DFT results

When the (001) surface of AgNiO2 (C2/c) (5.0 Å film) is calculated with PBEsol+DMFT, the electronic heat capacity coefficient γ is 16.896 mJ/(mol K²).
When Fe4ZnGa3 (R-3m) is calculated with PBEsol+DMFT, the electronic heat capacity coefficient γ is 106.24 mJ/(mol K²).
We ran PBEsol+DMFT on Ni3Zn (I4/mmm) and found that its electronic heat capacity coefficient γ is 29.784 mJ/(mol K²).
When Lu3NiGa2Ge3 (P-62m) is calculated with PBEsol+DMFT, the electronic heat capacity coefficient γ is 10.359 mJ/(mol K²).
We ran PBEsol+DMFT on Ni2Co7 (Immm) (-1% biaxial strain in the (100) plane) and found that its electronic heat capacity coefficient γ is 117.18 mJ/(mol K²).
We ran PBEsol+DMFT on Nb4GeSn3 (P-43m) and found that its electronic heat capacity coefficient γ is 35.080 mJ/(mol K²).
When NbSe (P-6m2) (in the NbS lattice) is calculated with PBEsol+DMFT, the electronic heat capacity coefficient γ is 3.298 mJ/(mol K²).
We ran PBEsol+DMFT on V6GeSi (Pm-3) and found that its electronic heat capacity coefficient γ is 44.808 mJ/(mol K²).
We ran PBEsol+DMFT on Zr2CoSi3 (P6_3/mmc) and found that its electronic heat capacity coefficient γ is 6.540 mJ/(mol K²).
We ran PBEsol+DMFT on HfMoB2 (Amm2) (on the lattice of TaMoB2) and found that its electronic heat capacity coefficient γ is 1.316 mJ/(mol K²).
When A15 Nb3Pt is calculated with PBEsol+DMFT, the electronic heat capacity coefficient γ is 15.664 mJ/(mol K²).
We ran PBEsol+DMFT on Mg3ZnNi2In3 (P-62m) and found that its electronic heat capacity coefficient γ is 5.922 mJ/(mol K²).
We ran PBEsol+DMFT on TiPtS2Se2 (P-3m1) (P = 6 GPa) and found that its electronic heat capacity coefficient γ is 4.362 mJ/(mol K²).
We ran PBEsol+DMFT on NbWB4 (R3m) (1/1 SL) and found that its electronic heat capacity coefficient γ is 3.276 mJ/(mol K²).
We ran PBEsol+DMFT on Cr6CoRh (Pm-3) (1/1 SL) and found that its electronic heat capacity coefficient γ is 50.048 mJ/(mol K²).
When RhNi7 (Fm-3m) ((001)-plane biaxial strain: -2.4%) is calculated with PBEsol+DMFT, the electronic heat capacity coefficient γ is 101.52 mJ/(mol K²).
When RuPt (R-3m) is calculated with PBEsol+DMFT, the electronic heat capacity coefficient γ is 8.884 mJ/(mol K²).
When LaLuCo2Si2 (Imma) is calculated with PBEsol+DMFT, the electronic heat capacity coefficient γ is 6.084 mJ/(mol K²).
We ran PBEsol+DMFT on ZrNbB4 (Immm) and found that its electronic heat capacity coefficient γ is 3.876 mJ/(mol K²).
When Ni2Se3 (P21/m) is calculated with PBEsol+DMFT, the electronic heat capacity coefficient γ is 10.120 mJ/(mol K²).
We ran PBEsol+DMFT on 1T-NbS2 ([1-100] axis strained uniaxially by +2.4%) and found that its electronic heat capacity coefficient γ is 5.469 mJ/(mol K²). In experiments on unstrained NbS2 (phase not stated), the Sommerfeld coefficient is 10.71 mJ/(mol K²).
We ran PBEsol+DMFT on Ta2MoCrN4 (P-6m2) and found that its electronic heat capacity coefficient γ is 12.784 mJ/(mol K²).
We ran PBEsol+DMFT on Fe6BSi2 (P-62m) (+3% biaxial strain in the (0001) plane) and found that its electronic heat capacity coefficient γ is 168.21 mJ/(mol K²).
When SrFeCoSi2 (I-4m2) ((001)-plane biaxial strain: +0.75%) is calculated with PBEsol+DMFT, the electronic heat capacity coefficient γ is 9.205 mJ/(mol K²).